Pb3Se2Te [P-3m1], (11-20) surface, 4.4 Å film
functional: SevenNet-0 (machine-learned potential)
γ_surf: 0.1 J/m^2

La3Y2Hf5N10 [R3m]
functional: r²SCAN
ρ_calc: 9.79 g/cm3
E_hull (compound itself excluded from the hull): 19 meV per atom
cohesive energy Ec: 6.84 eV per atom
DOS at the Fermi level: 0.24 per eV per atom

chalcopyrite MgSnAs2, evaluated at temperature T = 600 K
functional: r²SCAN+rVV10
cubic anharmonicity of the forces at classical thermal amplitudes as a percentage of the harmonic term: 26
Γ_4ph as a percentage of Γ_total for heat-carrying phonons: 20
percentage of lattice thermal conductivity from wave-like tunnelling: 2

AuAsO4 [I-4]
functional: r²SCAN
density of states effective mass for electrons: 7.7 m_e
effective density of states in the conduction band at 300 K: 5.4e+20 cm⁻³
splitting between the lowest and second-lowest conduction bands: 1.07 eV
hole effective mass: 6.3 m_e
m*_DOS,h: 16 m_e
valence band effective density of states Nv at 300 K: 1.6e+21 cm⁻³

wurtzite gallium(III) nitride [P63mc], vacancy–O complex (Va_{Ga}–O_{N})
functional: HSE
remark: shallow levels aren't counted
highest stable charge state: 1 e
lowest stable charge state q_min: -2 e

Y5NiSe4 [I4/m], +1.6% biaxial strain in the (001) plane
functional: r²SCAN
calculated Eg: 0.0 eV

Rb2SnIBr5 [I4mm]
functional: r²SCAN+rVV10
I-site Vzz: 55.1 ×10²¹ V/m²
ηQ(I): 0.00
absolute value of eQV_zz/h at the iodine nucleus: 917 MHz
highest nuclear quadrupole resonance frequency of iodine: 275 MHz

YSc2In3Te6 [C2/m], Sb substituting for Te (site 1 of 2), 1 in 18
functional: HSE
calculated energy gap between occupied and unoccupied states: 0.000 eV

LaSc5Al4 [P4/mmm]
functional: r²SCAN
bare intraband plasma frequency ħω_p: 3.00 eV
unscreened plasma energy (minimum over polarisation directions): 2.40 eV
lowest plasmon energy ħω_pl: 13.46 eV
localised surface plasmon Q factor (−ε1/ε2) for 633 nm light: 0.18
solar absorptance of an opaque sample: 40 %
luminous transmittance of a 10 nm thick film: 19 %

SrPb3F8 [I4/mmm]
functional: r²SCAN shifted to the HSE06 gap
RI (long-wavelength limit): 1.72
electronic dielectric constant: 2.97
real refractive index (589 nm): 1.75
Δn(λ → ∞): 0.000
birefringence Δn at 589 nm: 0.000
constringence: 40

Rh(001)/BaO-ended BaSnO3(001) interface
functional: r²SCAN+rVV10
remark: this method failed a lab check: a work of adhesion's change between two substrates
work of separation W_sep: 1.09 J/m^2
min(W_sep, 2γ_metal): 1.09 J/m^2
equilibrium wetting angle θeq: 130 deg

Lu2WO6 [P2/c]
functional: r²SCAN
rms vibrational amplitude of lutetium along a single axis at T = 298 K: 0.063 Å
rms vibrational amplitude of tungsten along a single axis at T = 298 K: 0.053 Å
rms vibrational amplitude of oxygen along a single axis at T = 298 K: 0.074 Å